At the r2SCAN meta-GGA level, Y5C (#194) shows a density of 4.42 g/cm³, an energy above competing phases of 21 meV/atom, a cohesive energy of 4.89 eV/atom and a states at Fermi level of 0.37 per eV per atom.

According to r2SCAN+rVV10, monolayer PtSe2 on Fe(110) has a unrelaxed work of separation of 1.822 J/m², a spacing of 2.16 Å, a work function of the contact of 4.908 eV and a change of vacuum level on adding the sheet of 0.112 eV.

According to r2SCAN meta-GGA, K2PdC2 (#164) (at 300 K) has a median speed (heat carriers) of 5.4 km/s.

According to r2SCAN meta-GGA, HfZrPdCu (#38) has an elastic constant (C11) of 211 GPa, an elastic constant (C12) of 123 GPa, an elastic constant (C13) of 116 GPa, an elastic constant (C22) of 170 GPa, an elastic constant (C23) of 108 GPa and an elastic constant (C33) of 221 GPa.

According to r2SCAN+rVV10, SrRhSi (P4/nmm) has an electrons per atom (filled shells, Rh 4d) of 8.5, a band centre from the Fermi level (filled shells, Rh 4d) of -3.29 eV, an electrons per atom (filled shells, Si 3p) of 3.1 and a band centre from the Fermi level (filled shells, Si 3p) of -3.12 eV.

At the r2SCAN+rVV10 level, PbIn2Br6 (R3) shows an electron effective mass of 0.82 m_e.

At the r2SCAN with HSE06's shift level, glassy Si0.82Na0.1Zr0.08O1.85 (remark: a learned potential made the glass) shows a calculated Tauc gap of 5.510 eV and a refractive index at 633 nm of 1.525.

According to r2SCAN meta-GGA, FeZr2S4 (#8) (at 300 K) has a lattice thermal conductivity (a) of 8.9 W/(m K), a lattice thermal conductivity (b) of 14 W/(m K) and a lattice thermal conductivity (c) of 11 W/(m K).

At the BLYP level, Li substituting for Cu (site 2 of 2) in Cu3V2O8 (P21/c) (1 in 6) (remark: not the ground state) shows a net spin moment of the cell of 4 μB and a largest spin moment on one atom of 0.533 μB.

According to r2SCAN+rVV10, C4H2CdN2O2 (#15) has an electrons per atom (filled shells, Cd 4d) of 10, a band centre from the valence band top (filled shells, Cd 4d) of -7.31 eV, an electrons per atom (filled shells, C 2p) of 2.3, a band centre from the valence band top (filled shells, C 2p) of -5.68 eV, an electrons per atom (filled shells, O 2p) of 4.8 and a band centre from the valence band top (filled shells, O 2p) of -3.81 eV.

At the r2SCAN meta-GGA level, V2Al (#63) (at 9 GPa) shows a density of states within about 0.2 eV of the Fermi level of 0.790 states/eV per atom.

At the r2SCAN meta-GGA level, BaPb2TeO6 (P21/c) shows a field gradient Vzz (Ba) of -19.1 ×10²¹ V/m², a field gradient's asymmetry (Ba) of 0.39, a quadrupole coupling size (Ba) of 109 MHz, a highest NQR line (Ba) of 55.9 MHz, a field gradient Vzz (Pb) of -26.4 ×10²¹ V/m² and a field gradient's asymmetry (Pb) of 0.58.

At the r2SCAN meta-GGA level, Ta3Nb2 (#139) shows a shear modulus of 52.3 GPa, a Young's modulus of 144 GPa, a Poisson ratio of 0.38, a density of 13.4 g/cm³, a hydrostatic bulk modulus of 192 GPa and a universal anisotropy index of 0.02.

According to DFT (PBEsol), ErZrCo2 (#225) (+3% biaxial strain in the (110) plane) has a volume of 16.7 Å³/atom.

At the HSE06 hybrid DFT level, hexagonal YSi2 shows a density of states within about 0.4 eV of the Fermi level of 0.462 states/eV per atom.

At the r2SCAN meta-GGA level, NbIr3 (Pm-3m) shows a highest phonon frequency of 245 cm-1, a mean phonon frequency of 155 cm-1, a Debye temperature of the mean phonon frequency of 298 K, a widest phonon gap of 0 cm-1, a zero point energy of 28.9 meV/atom and an isochoric specific heat at 298 K of 0.142 J/(g K).

At the r2SCAN meta-GGA level, ZnO (#156) (remark: signs depend on the cell's orientation) shows a Pockels coefficient (r33) of -4.25 pm/V, a Pockels coefficient (r13) of 2.13 pm/V, a Pockels coefficient (r51) of 1.99 pm/V and a Pockels coefficient (r22) of 1.80 pm/V.

At the r2SCAN+rVV10 level, amorphous Sn52In26Ga22 oxide (remark: a learned potential made the glass; this method failed its lab check; its conductivities tend to be low) shows a Allen-Feldman thermal conductivity (100 K) of 0.436 W/(m K), a Allen-Feldman thermal conductivity (150 K) of 0.582 W/(m K), a Allen-Feldman thermal conductivity (200 K) of 0.684 W/(m K), a Allen-Feldman thermal conductivity (250 K) of 0.756 W/(m K), a Allen-Feldman thermal conductivity (400 K) of 0.868 W/(m K) and a Allen-Feldman thermal conductivity (500 K) of 0.902 W/(m K).

At the r2SCAN+D3(BJ) level, Ba2Bi2O7 (#74) shows a formation energy of -1.88 eV/atom.

At the r2SCAN meta-GGA level, Hf2ZrRh (P4/mmm) (-0.8% uniaxial strain along [110]) shows a lowest optical phonon at the zone centre (negative if imaginary) of 77.96 cm⁻¹.

At the r2SCAN meta-GGA level, Mg3B7O13F boracite shows a vibrational free energy (50 K) of 119 meV/atom, a vibrational free energy (100 K) of 118 meV/atom, a vibrational free energy (200 K) of 115 meV/atom, a vibrational free energy (298 K) of 108 meV/atom, a vibrational free energy (600 K) of 58 meV/atom and a vibrational free energy (1000 K) of -55 meV/atom.

At the HSE06 hybrid DFT level, YCu4Au3O12 (#204) shows a sizes of the largest moments within atomic spheres (Cu) of 1.03 μB.

According to r2SCAN meta-GGA, Sr2Mg6Al3 (#189) has a field gradient Vzz (Sr) of -0.42 ×10²¹ V/m², a field gradient's asymmetry (Sr) of 0.00, a quadrupole coupling size (Sr) of 3.08 MHz, a highest NQR line (Sr) of 0.513 MHz, a field gradient Vzz (Al) of 0.90 ×10²¹ V/m² and a field gradient's asymmetry (Al) of 0.87.

At the DFT (PBEsol) level, ScAlSi (Cmcm) shows a shear modulus of 65 GPa and a Young's modulus of 158 GPa.